First-principles data

orthorhombic CrTiF8 [No. 35]
functional: r²SCAN+U+rVV10
cell volume: 235.8 Å³
number of formula units Z: 2
volume per atom: 11.79 Å³

rhombohedral Al4PAs2Sb [No. 160]
functional: SevenNet-l3i5 (machine-learned potential)
cell volume (hexagonal axes): 585.0 Å³
number of atoms in the cell: 24
volume per atom: 24.37 Å³

monoclinic Sr2Ni2SnSi3 [No. 8]
functional: r2SCAN
cell volume (32 atoms): 631.7 Å³

W4GaS8 [F-43m]
functional: PET-OMat-S (machine-learned potential)
cell volume (52 atoms): 945.3 Å³
volume per atom: 18.18 Å³

hexagonal Co3Si [No. 194]
functional: r2SCAN
cell volume: 84.72 Å³
number of atoms in the cell: 8
volume per atom: 10.59 Å³

tetragonal Na2MgSiTe4 [No. 121]
functional: MACE-MPA-0 (machine-learned potential)
cell volume: 476.8 Å³
number of atoms in the cell: 16

trigonal K2Ti4O9 [No. 165]
functional: r²SCAN+rVV10
cell volume: 383.1 Å³
number of atoms in the cell: 30

trigonal MoReS3Se [No. 156]
functional: PBE+D3(BJ)
cell volume: 105.1 Å³
number of formula units Z: 1